With r2SCAN meta-GGA, we obtain for Al2 Ni1 Zr2 [C2/c] an interband contribution to ε$_{2}$ at 3 eV of 13 and an interband contribution to ε$_{2}$ at 5 eV of 9.4.
Calculations on In1 La4 N1 Sn1 [Cmcm] with r2SCAN meta-GGA yield an interband contribution to ε$_{2}$ at 0.5 eV of 28, an interband contribution to ε$_{2}$ at 0.75 eV of 31, an interband contribution to ε$_{2}$ at 1 eV of 29, an interband contribution to ε$_{2}$ at 1.25 eV of 21, an interband contribution to ε$_{2}$ at 1.5 eV of 17 and an interband contribution to ε$_{2}$ at 2 eV of 13.
With r2SCAN meta-GGA, we obtain for Ir4 Sn4 Sr3 [I$\bar{4}$3m] an interband contribution to ε$_{2}$ at 0.5 eV of 65, an interband contribution to ε$_{2}$ at 0.75 eV of 20, an interband contribution to ε$_{2}$ at 1 eV of 9.9, an interband contribution to ε$_{2}$ at 1.25 eV of 18, an interband contribution to ε$_{2}$ at 1.5 eV of 18 and an interband contribution to ε$_{2}$ at 2 eV of 13.
With r2SCAN meta-GGA, we obtain for Au6 Cu1 Sn1 Sr2 [C2/m] an interband contribution to ε$_{2}$ at 3 eV of 6.6 and an interband contribution to ε$_{2}$ at 5 eV of 4.3.
With r2SCAN meta-GGA, we obtain for ThBC [P4122] an interband contribution to ε$_{2}$ at 0.5 eV of 58, an interband contribution to ε$_{2}$ at 0.75 eV of 26, an interband contribution to ε$_{2}$ at 1 eV of 20, an interband contribution to ε$_{2}$ at 1.25 eV of 15, an interband contribution to ε$_{2}$ at 1.5 eV of 15 and an interband contribution to ε$_{2}$ at 2 eV of 12.
Calculations on Al2 Ge1 Sc1 [I4/mmm] with r2SCAN meta-GGA yield an interband contribution to ε$_{2}$ at 3 eV of 21 and an interband contribution to ε$_{2}$ at 5 eV of 9.8.
With r2SCAN meta-GGA, we obtain for Cu1 Mg2 Zn2 [Cmc2$_{1}$] an interband contribution to ε$_{2}$ at 3 eV of 8.9 and an interband contribution to ε$_{2}$ at 5 eV of 2.6.
With r2SCAN meta-GGA, we obtain for Al1 Mn2 Pd4 Sn1 [R$\bar{3}$m] an interband contribution to ε$_{2}$ at 3 eV of 8.0 and an interband contribution to ε$_{2}$ at 5 eV of 8.6.
With r2SCAN meta-GGA, we obtain for Ga1 Pd1 Zr2 [P4/mmm] an interband contribution to ε$_{2}$ at 0.5 eV of 82, an interband contribution to ε$_{2}$ at 0.75 eV of 66, an interband contribution to ε$_{2}$ at 1 eV of 42, an interband contribution to ε$_{2}$ at 1.25 eV of 29, an interband contribution to ε$_{2}$ at 1.5 eV of 19 and an interband contribution to ε$_{2}$ at 2 eV of 12.
With r2SCAN meta-GGA, we obtain for B3 Cr2 [Cmcm] an interband contribution to ε$_{2}$ at 0.5 eV of 90, an interband contribution to ε$_{2}$ at 0.75 eV of 63, an interband contribution to ε$_{2}$ at 1 eV of 46, an interband contribution to ε$_{2}$ at 1.25 eV of 35, an interband contribution to ε$_{2}$ at 1.5 eV of 26 and an interband contribution to ε$_{2}$ at 2 eV of 22.
With r2SCAN meta-GGA, we obtain for La1 Ru1 Sc1 [P4/nmm] an interband contribution to ε$_{2}$ at 0.5 eV of 41, an interband contribution to ε$_{2}$ at 0.75 eV of 42, an interband contribution to ε$_{2}$ at 1 eV of 25, an interband contribution to ε$_{2}$ at 1.25 eV of 16, an interband contribution to ε$_{2}$ at 1.5 eV of 22 and an interband contribution to ε$_{2}$ at 2 eV of 25.
Calculations on Ca1 P2 Rh5 [Immm] with r2SCAN meta-GGA yield an interband contribution to ε$_{2}$ at 0.5 eV of 56, an interband contribution to ε$_{2}$ at 0.75 eV of 45, an interband contribution to ε$_{2}$ at 1 eV of 44, an interband contribution to ε$_{2}$ at 1.25 eV of 37, an interband contribution to ε$_{2}$ at 1.5 eV of 30 and an interband contribution to ε$_{2}$ at 2 eV of 20.